Simulation summary

junction between In0.625Al0.0625Ga0.3125As and InxAl1−xP (x = 0.5625), coherently strained to (001)-oriented InP | HSE06 with spin–orbit coupling | CBM of In0.5625Al0.4375P relative to In0.625Al0.0625Ga0.3125As: 0.687 eV | VBM of In0.625Al0.0625Ga0.3125As relative to In0.5625Al0.4375P: 0.522 eV | calculated band gap of In0.625Al0.0625Ga0.3125As: 0.630 eV | calculated band gap of In0.5625Al0.4375P: 1.84 eV
pyrochlore Nd2Zr2O7 | r²SCAN | electric field gradient V_zz at Zr: 13.2 ×10²¹ V/m² | asymmetry parameter of the electric field gradient at Zr: 0.00 | absolute value of the nuclear quadrupole coupling constant of zirconium: 56.4 MHz | highest zero-field quadrupole resonance frequency of the Zr nuclei: 16.9 MHz
amorphous Y/Zr-doped Al2O3 (12 cation % Y and 12 cation % Zr) | r2SCAN+rVV10 (remark: a learned potential made the glass) | mass density: 3.74 g/cm3
Ba5Hg (space group C2/m) | r²SCAN | density of states at the Fermi energy including spin-orbit interaction: 0.96 per eV per atom
LaMg4Cu (space group P-62m) | r²SCAN | ρ: 3.57 g/cm3 | decomposition energy ΔE_d (compound minus competing phases): 11 meV/atom | cohesive energy E_c: 2.57 eV/atom | electronic DOS g(E_F): 0.64 per eV per atom
orthorhombic ZnSiN2 (space group Pna21) | r2SCAN+rVV10 | max. AOFM for longitudinal acoustic waves: 1.08 10⁻¹⁵ s³/kg | maximum n⁷p²/(ρv) for Brillouin scattering: 11.0 10⁻⁹ m² s/kg | pressure coefficient of the mean refractive index: -1.71 10⁻³ per GPa | stress-optical constant C_max: 3.45 per TPa
LiCu3TiSe4 (space group P-43m) | r²SCAN | electric field gradient V_zz at Se: -7.70 ×10²¹ V/m² | asymmetry parameter of the electric field gradient at Se: 0.00
Cs2WS4 (space group Pnma) | r2SCAN and r2SCAN+rVV10 | high-frequency dielectric constant ε_∞: 3.79 | ionic dielectric constant ε_ion: 2.48 | refractive index n: 1.95 | refractive index anisotropy (Δn): 0.036 | reflectivity below the band gap: 0.103 | α_el: 26.5 Å³ per formula unit
CuPt2S4 (space group P2/m) | r²SCAN | mean Bader atomic volume of copper: 14.3 Å³ | mean Bader atomic volume of platinum: 16.3 Å³ | mean Bader atomic volume of sulfur: 19.6 Å³
WO3(001) (monoclinic tungsten trioxide structure) with an Au(001) overlayer | r2SCAN+rVV10 | interfacial spacing d: 1.90 angstrom
A-type La2O3, Si replacing La complexed with a La-site vacancy (Si_{La}–V_{La}) | PBE0 (remark: the host may rearrange around Si_La–v_La(-4); Si_La–v_La(-4) may not be converged; Si_La–v_La can rearrange into a lower defect) | binding energy (isolated defects minus complex) for Si_{La}′ + V_{La}′′′ ⇌ (Si_{La}–V_{La})′′′′: 0.28 eV
R-3m Ge4As2Te7(0001) on I4/mmm Sr4As2O(001) | r2SCAN+rVV10 | W_sep: 0.538 J/m^2 | shortest nearest-neighbour distance across the interface: 3.39 angstrom | interface dipole Δ: 0.936 eV